Cl₈Cs₃I₄KTe₂ (#115) was studied in WC, where its cell volume V equals 642.3 Å³, its number of formula units Z equals 1 and its volume per atom equals 35.68 Å³.

ZnAlON (P3m1) was studied in r2SCAN+rVV10, where its cell volume V (Z = 1) equals 43.60 Å³.

Within DFT (PBEsol), the cadmium aluminum gallium sulfide Cd₂Al₃GaS₈ (#5) is found to have a cell volume V of 618.5 Å³ and a number of formula units Z of 2.

ISe₄Zr (#36) was studied in optB86b-vdW, where its cell volume V equals 693.6 Å³ and its number of formula units Z equals 4.

titanium monoantimonide (#63) was studied in r2SCAN meta-GGA, where its cell volume V (Z = 12) equals 489.1 Å³.

the lanthanum rhodium sulfide La₃RhS₂ (#139) was studied in DFT (PBEsol), where its cell volume V equals 298.3 Å³ and its number of atoms in the cell equals 12.

the Fe-Co-Pd-Cu compound FeCo₄Pd₆Cu (#25) was studied in r2SCAN meta-GGA, where its cell volume V (12 atoms) equals 160.4 Å³.

Within DFT (PBEsol), RbNbI4Cl2 (P-1) is found to have a cell volume V of 279.2 Å³ and a number of formula units Z of 1.